First-principles data

LiCaAl in Imma | DFT (r2SCAN) | cell volume V (Z = 4) 276.0 Å³
H3S2 in P1 | r²SCAN+rVV10 | unit-cell volume (10 atoms) 148.0 Å³
TaWC in P3m1 | PET-MAD-S 1.6 (machine-learned potential) | unit cell volume (3 atoms) 39.28 Å³ | volume per atom 13.09 Å³
SiSeS in I212121 | DFT-PBEsol | cell volume 282.4 Å³ | number of formula units Z 4